Sr3Mg2Cu2As4(0001) slab (P-3m1), Mg termination above As by DFT (r2SCAN) => average surface stress (fxx + fyy)/2 (positive in tension) 0.7 N/m
MgZnSe2 (R3m), interstitial Se by r2SCAN+rVV10 with HSE06 band edges => ZPL (e⁻ capture at q = +1) 2.24 eV, lattice relaxation energy for electron capture by the +1 charge state 0.34 eV, average phonon energy for electron capture in charge state +1 22 meV, lower bound on the HR factor for electron capture at charge +1 15.3, classical electron capture barrier ΔEb (initial charge +1) 2.62 eV, Eem (radiative e⁻ capture, initial charge +1) 1.90 eV
BaCeO2I (Cmcm) by r2SCAN+U shifted to the HSE06 gap => n(0) 1.94, electronic part of the relative permittivity (εel) 3.78, n at 589 nm 1.99, zero-frequency electronic birefringence Δn(0) 0.083, double refraction for 589 nm light 0.091, direct absorption onset at α = 1 μm⁻¹ 2.97 eV
C14H10O6U (C2/m) by r2SCAN+rVV10 and r2SCAN => hole Fröhlich coupling constant 3.01, Eb (hole polaron) 169 meV, average ħω_LO 53 meV
Sn2O(C4O4)·H2O (C2/m) by r2SCAN+rVV10 => mass-specific isochoric heat capacity at 298 K 0.531 J g⁻¹ K⁻¹
Ba4Ge2Bi5 (P2/m) by r2SCAN+rVV10 => DOS at EF 0.43 per eV per atom
Pna21 BeSiN2(100) on I41/a NbO2(100) by r2SCAN+rVV10 => work of interfacial separation 1.76 J/m^2, closest atomic contact across the interface 1.59 Å, interface dipole potential 0.92 eV
La2TaVN5 (P2_1) by DFT (r2SCAN) => spin polarization at EF 5 %
KGdGeSe4 (P21) by r2SCAN+rVV10 => mh* (∥ b) 0.28 m₀, effective mass of holes at 7° to the a-axis 2.9 m₀, hole mass 7° off the ab-plane normal 8.1 m₀
Mg3V2O8 (R-3m), at 300 K by DFT (r2SCAN) => 50% quantile of the κL-weighted phonon frequency distribution for a 100 nm grain size 118 cm⁻¹, 90% quantile of the κL-weighted phonon frequency distribution for a 100 nm grain size 319 cm⁻¹
Zn2Si2P3Sb (C2), at the lattice parameters of Zn2Si2As3Sb by SevenNet-0 (machine-learned potential) => VRH shear modulus G 23.52 GPa, Young's modulus E in the Hill approximation 59.67 GPa, Poisson's ratio from the Hill-averaged bulk and shear moduli 0.269, longitudinal wave speed cL in a polycrystal 4.591 km s⁻¹, polycrystalline transverse sound velocity 2.582 km s⁻¹, elastic Debye temperature θD 298.1 K
HgCoPu2O8 (Cmmm) by r2SCAN+U => absolute local spin moment on Co including SOC 2.51 Bohr magnetons, absolute local spin moment on Pu including SOC 1.76 Bohr magnetons